First-principles data

Calculations on a (001)-oriented B27 iron monoboride surface (t_film = 8.0 Å) with PW91 (remark: doubtful: it includes the strain energy of another functional's geometry) yield an E_surf of 2.80 J/m2.

With r²SCAN+D4, we obtain for a (001)-oriented NaCl-type caesium iodide surface (t_film = 7.8 Å) (remark: doubtful: it includes the strain energy of another functional's geometry) an E_surf of 0.10 J/m2.

With r2SCAN, we obtain for the (100) surface of Ti2GeSi3 in C2 (4.2 Å film) (remark: doubtful: it includes the strain energy of another functional's geometry) an E_surf of 1.51 J/m2.

With r²SCAN+rVV10, we obtain for a (103)-oriented CaCo2Ge2 surface in I4/mmm, tetragonal (treated as non-magnetic) an E_surf of 1.56 J/m2.

With r²SCAN+rVV10, we obtain for the (001) surface of HgCrO4 in Cmcm (no spin) (remark: perhaps lowered by a distortion) an E_surf of 0.55 J/m2.

With PET-OMAD-S (machine-learned potential), we obtain for a (101)-oriented RuCuAl4 surface in P4/mmm, tetragonal (t_film = 6.7 Å) an E_surf of 1.22 J/m2.

With PBE, we obtain for a (100)-oriented ZrGeSb surface in P4/nmm, tetragonal (t_film = 9.5 Å) (remark: doubtful: it includes the strain energy of another functional's geometry) an E_surf of 1.31 J/m2.

With r²SCAN+rVV10, we obtain for a (001)-oriented ThGeS surface in I4/mmm, tetragonal an E_surf of 0.77 J/m2.

Calculations on a (041)-oriented CsBaGaTe3 surface in Cmcm, orthorhombic with r²SCAN+rVV10 (remark: may be polar) yield an E_surf of 0.33 J/m2.

Calculations on a (110)-oriented BaSrO2 surface in P4/mmm, tetragonal (t_film = 5.4 Å) with PBE+D4 (remark: doubtful: it includes the strain energy of another functional's geometry) yield an E_surf of 0.44 J/m2.

Calculations on a (001)-oriented rock-salt barium monoxide surface in Fm-3m, cubic (t_film = 8.2 Å) with rigid-ion Morse (force field) yield an E_surf of 0.58 J/m2.

With r2SCAN, we obtain for a (310)-oriented Si31Bi surface in I-43m, cubic an E_surf of 1.46 J/m2.

Calculations on a (001)-oriented SrCu2O2 surface in I41/amd, tetragonal (alternative termination) with r²SCAN+rVV10 (remark: may be polar) yield an E_surf of 1.53 J/m2.

When HfC (phase not stated) is measured, the mean surface energy is 2.13 J/m² (1723 K, multiphase equilibrium). With PBEsol, we obtain for a (001)-oriented rock-salt hafnium monocarbide surface in Fm-3m, cubic (t_film = 16.3 Å) (remark: doubtful: it includes the strain energy of another functional's geometry) an E_surf of 1.99 J/m2.

Calculations on a (10-10)-oriented In3AlGa2N6 surface in P31m, trigonal (t_film = 10.1 Å) with PBE yield an E_surf of 1.13 J/m2.

Calculations on a (11-20)-oriented Ti3Pt3Ge2Si surface in P3m1, trigonal (t_film = 4.2 Å) with PET-OMat-S (machine-learned potential) yield an E_surf of 1.73 J/m2.